DFT results

Q: What does r2SCAN+rVV10 give for LiIrS₂ [P3̄m1]?
A: The q_Bader(S) is -0.70 e.